DFT results

Within r2SCAN+rVV10, CaY$_4$Sb$_5$ (calcium yttrium antimonide) [Immm] is found to have an average imaginary part of the interband relative permittivity (800–2500 nm) of 14.
intermetallic Au$_2$TaAl [P4mm] was studied in r2SCAN, where its average imaginary part of the interband relative permittivity (800–2500 nm) equals 32.
Within r2SCAN, NbCrB [Pnma] is found to have an average imaginary part of the interband relative permittivity (800–2500 nm) of 43.
intermetallic Hf$_2$FeAl [P4/mmm] was studied in r2SCAN, where its average imaginary part of the interband relative permittivity (800–2500 nm) equals 31.
Within r2SCAN, intermetallic NbRh$_2$ [Cmmm] is found to have an average imaginary part of the interband relative permittivity (800–2500 nm) of 48.
Within r2SCAN, Ta5Ru6Rh [Immm] is found to have an average imaginary part of the interband relative permittivity (800–2500 nm) of 33.
Within r2SCAN, intermetallic ZrIr$_5$Al$_4$ [P4/mmm] is found to have an average imaginary part of the interband relative permittivity (800–2500 nm) of 14.
Pd4Cu5Si [P-1] was studied in r2SCAN, where its average imaginary part of the interband relative permittivity (800–2500 nm) equals 38.
Within r2SCAN, intermetallic Ag$_7$Au$_2$In$_2$Sn [Imm2] is found to have an average imaginary part of the interband relative permittivity (800–2500 nm) of 52.
IrPdAl4 [C2/m] was studied in r2SCAN, where its average imaginary part of the interband relative permittivity (800–2500 nm) equals 17.
Hf$_5$Ge$_3$P [P6$_3$/mcm] was studied in r2SCAN, where its average imaginary part of the interband relative permittivity (800–2500 nm) equals 28.
intermetallic RhIrPt$_2$ [R3m] was studied in r2SCAN, where its average imaginary part of the interband relative permittivity (800–2500 nm) equals 88.
Within r2SCAN, intermetallic Pd$_5$CuAu$_6$ [Cmmm] is found to have an average imaginary part of the interband relative permittivity (800–2500 nm) of 34.
Within r2SCAN, intermetallic NbVCrRu [P4mm] is found to have an average imaginary part of the interband relative permittivity (800–2500 nm) of 52.
TaMoC [P4/nmm] was studied in r2SCAN, where its average imaginary part of the interband relative permittivity (800–2500 nm) equals 24.
Within r2SCAN, Mg$_4$Pd$_{15}$Te (magnesium palladium telluride) [P4/mmm] is found to have an average imaginary part of the interband relative permittivity (800–2500 nm) of 46.
TiGa3 [I4/mmm] was studied in r2SCAN, where its average imaginary part of the interband relative permittivity (800–2500 nm) equals 26.
Within r2SCAN, Ru$_2$MnGe (ruthenium manganese germanide) [P4/mmm] is found to have an average imaginary part of the interband relative permittivity (800–2500 nm) of 31.
Within r2SCAN, Ti2Pt3Cu2 [C2/m] is found to have an average imaginary part of the interband relative permittivity (800–2500 nm) of 31.
Ir$_2$ZnSi (iridium zinc silicide) [Cmcm] was studied in r2SCAN, where its average imaginary part of the interband relative permittivity (800–2500 nm) equals 26.
CoPt3 [P-6m2] was studied in r2SCAN, where its average imaginary part of the interband relative permittivity (800–2500 nm) equals 49.
CaPd2Au3 [P6/mmm] was studied in r2SCAN, where its average imaginary part of the interband relative permittivity (800–2500 nm) equals 25.
Within r2SCAN, Y4InGe3 [Pmm2] is found to have an average imaginary part of the interband relative permittivity (800–2500 nm) of 19.
YRuPd$_2$B (yttrium ruthenium palladium boride) [P4/mmm] was studied in r2SCAN, where its average imaginary part of the interband relative permittivity (800–2500 nm) equals 27.